DFT results

formula; symmetry; system; functional; remark; result; expt.
La2AgSi3; Imm2; -; r²SCAN; -; "imaginary dielectric function ε_2 (interband only) at 3 eV 12; imaginary dielectric function ε_2 (interband only) at 5 eV 8.4"; -
ZrTi6Sn6; P6/mmm; -; r²SCAN; -; DOS at E_F with SOC 0.46 per eV per atom; -
Ba2US6; P4_2/nmc; -; r2SCAN+rVV10; -; "energy separation between the spin-up and spin-down valence band maxima 0.97 eV; opposite-spin conduction band edge above the CBM 0.13 eV"; -
Sr2Mn2P2N; C2/m; -; r²SCAN; -; "average QTAIM charge of Sr 1.44 e; average QTAIM charge of Mn 0.89 e; average QTAIM charge of P -1.50 e; average QTAIM charge of N -1.66 e"; -
Nb6TeS; P-3; 3 + 3 superlattice; HSE06; -; ΔH_f -0.26 eV/atom; -
Al5P4Sb; Cm; -; MACE-MPA-0 (machine-learned potential); without LO-TO splitting; ω_max(Γ) 421 cm⁻¹; -
Sr2Mg3GaSn4; P-4m2; -; r²SCAN; -; "V_zz at the Sr nucleus 1.29 ×10²¹ V/m²; η_Q(Sr) 0.67; magnitude of e²qQ/h at the Sr site 9.53 MHz; position of the highest-frequency peak in the strontium NQR spectrum 1.53 MHz; V_zz at the Ga nucleus -2.61 ×10²¹ V/m²; η_Q(Ga) 0.00"; -
YCuSnS3; P21/m; electrons; HSE06+SOC; -; "Seebeck coefficient S at T = 600 K and doping concentration 1e+18 cm⁻³ -621 μV/K; Seebeck coefficient S at T = 600 K and doping concentration 1e+19 cm⁻³ -424 μV/K; Seebeck coefficient S at T = 600 K and doping concentration 1e+20 cm⁻³ -236 μV/K; Seebeck coefficient S at T = 600 K and doping concentration 1e+21 cm⁻³ -82 μV/K"; -
La2(SO4)3; R-3c; -; r2SCAN+SOC; -; r2SCAN gap with SOC 5.43 eV; -
Hf2ZrNiPd3As4; Pm; electrons; HSE06+SOC; -; "maximum PF/τ at 300 K 1.0 ×10¹⁰ W/(m K² s); maximum PF/τ at 600 K 3.5 ×10¹⁰ W/(m K² s); maximum PF/τ at 900 K 5.4 ×10¹⁰ W/(m K² s)"; -
CaCu3Ti4O12; Im-3; at 600 K; r²SCAN; -; "κ_lat 3.5 W/(m K); isotopically pure lattice thermal conductivity 3.8 W/(m K); lattice thermal conductivity at a grain size of 100 nm 3.3 W/(m K); lattice thermal diffusivity (D_lat) 0.92 mm²/s; C_V/V 3.83 MJ/(m³ K); heat-capacity-weighted mean anharmonic linewidth relative to frequency (%) 7.4"; -
Sc3Co6AlIn2; C2/m; -; HSE06; -; near-Fermi-level density of states (DOS, window half-width ≈ 0.4 eV) 0.204 states/eV per atom; -
LiFeO2; Pna21; at 600 K; r2SCAN+U; -; "κ_lat 8.0 W/(m K); isotopically pure lattice thermal conductivity 8.0 W/(m K); lattice thermal conductivity at a grain size of 100 nm 5.7 W/(m K); lattice thermal diffusivity (D_lat) 2.3 mm²/s; C_V/V 3.45 MJ/(m³ K); heat-capacity-weighted mean anharmonic linewidth relative to frequency (%) 3.5"; -
Sn3As4; P-43m; -; r2SCAN+SOC; -; "valence-band spin splitting 15 meV; conduction band spin-splitting energy 0.00 meV"; -
Nb2CrFe3(10-10) surface; P6_3/mmc; 4.2 Å film; r²SCAN; doubtful; net magnetization 1.04 Bohr magnetons per atom; -
MgCdSSe; Pm; neutral Se-site vacancy (V(Se)) (next to 3 Cd and 1 Mg), 32-atom cell; HSE06; -; "calculated widest DOS gap near the Fermi level E_F 2.615 eV; calculated energy of the lowest unoccupied state relative to the highest occupied state 2.615 eV"; -
Cs2TlMoCl6; Fm-3m; -; r2SCAN+SOC; -; "orbital moment μ_L of Mo with magnetisation parallel to [1 1 −1] -0.060 μB; orbital moment μ_L of Mo with magnetisation parallel to [1 −1 0] -0.060 μB"; -
BaNd2O4; Pnma; -; HSE06; 4f levels left out; calculated direct band gap 4.54 eV; -
Y(HCO2)3; R3m; -; r²SCAN; -; "shortest H–C bond length 1.09 Å; shortest C–O bond length 1.25 Å; shortest Y–O bond length 2.36 Å"; -
orthorhombic GeS; -; Al replacing Ge (Al(Ge)); HSE06; -; "E(+/0) - E_VBM 0.96 eV; E_CBM - E(+/0) 0.73 eV; E(0/-) - E_VBM 0.96 eV; E_CBM - E(0/-) 0.73 eV"; -
GaAsSSe3; P1; -; PBE0; -; calculated energy gap 2.75 eV; -
PuP2H8Cl6; Fm-3m; -; r2SCAN+rVV10; -; Pu-site μ_spin magnitude (incl. SOC) 3.67 μB; -
ZrP2O6H2; P-3m1; on the lattice of ZrP2O6F2; SevenNet-0+D3(BJ) (machine-learned potential); -; "G_VRH 22.58 GPa; isotropic Young's modulus in the Voigt–Reuss–Hill (VRH) scheme 55.48 GPa; elastic constant C11 142.8 GPa; elastic constant C12 52.44 GPa; elastic constant C13 9.50 GPa; elastic constant C33 19.29 GPa"; -
Sr3VN3; Cmcm; neutral V vacancy, 28-atom cell; PBEsol+DMFT; -; "max. long-lived d moment (PM state) 0.778 μB; largest unscreened (instantaneous) d-shell local moment 1.684 μB"; -
Fr3PtO4; I4/mmm; -; r²SCAN; -; "Néel temperature T_N 56 K; molecular-field ordering temperature 73 K; Curie–Weiss θ -77 K; energy width of the spin-wave spectrum 13 meV; speed of the fastest magnons 7.7 km s⁻¹"; -
Cu3MoCl9; Cc; -; r2SCAN+rVV10; -; "orbital-resolved DOS at E_F for Cu 3d (eV⁻¹ per Cu atom) 0.46; orbital-resolved DOS at E_F for Mo 4d (eV⁻¹ per Mo atom) 0.98; orbital-resolved DOS at E_F for Cl 3p (eV⁻¹ per Cl atom) 0.16"; -
nadorite (PbSbO2Cl); -; -; HSE06; -; "ε_inf 4.99; refractive index (RI) 2.23; n_max − n_min 0.103; reflectivity below the band gap 0.146; electronic polarizability 12.9 Å³ per formula unit"; refractive index = 2.35 (nadorite, at 589 nm)
CaAgBi; Pnma; -; r2SCAN+rVV10; -; "real relative permittivity (n² − k²) at 633 nm 20; Im(ε) at 633 nm 14"; -
InTiWN2; P3m1; -; r²SCAN; -; ΔH_f -0.61 eV/atom; -
SrBi2O6; P-31m; on the r2SCAN structure; G0W0@PBE; -; calculated energy gap 2.85 eV; optical gap = 2.0 eV (diffuse reflectance)
HfZr8; I4/mmm; -; r²SCAN; -; "orbital-resolved DOS at E_F for Hf 5d (eV⁻¹ per Hf atom) 1.02; orbital-resolved DOS at E_F for Zr 4d (eV⁻¹ per Zr atom) 1.24"; -
CaPdCuGa2; I-4m2; at 10 GPa; SCAN; -; near-Fermi-level density of states (DOS, window half-width ≈ 0.2 eV) 0.462 states/eV per atom; -